We ran r²SCAN on Ca6Pt5Au (space group Immm) and found that its dNN(Ca–Pt) is 2.99 Å and its dNN(Ca–Au) is 3.05 Å.

When YGaTeO6 (space group P-31c) is calculated with r²SCAN, the average vibrational frequency of the yttrium atoms is 171 cm^-1, the average vibrational frequency of the gallium atoms is 240 cm^-1, the average vibrational frequency of the tellurium atoms is 265 cm^-1 and the average vibrational frequency of the oxygen atoms is 470 cm^-1.

When KNaCdO2 (space group C2/c) is calculated with r²SCAN shifted to the HSE06 gap, the refractive index (589 nm, 3° from c) is 1.87, the b-axis refractive index at 589 nm is 1.91 and the n(589 nm) nearly ⊥ bc is 1.94.

We ran HSE on copper chromium disulfide (CuCrS2) (space group P6_3mc) and found that its magnetic moment per atom is 0.00 μB per atom.